First-principles data

La4Os [I41/amd]; DFT (LDA); total magnetic moment 0.00 μB/formula unit
NaSrN [P4_2/mmc]; DFT (r2SCAN); total magnetic moment 0.00 μB/formula unit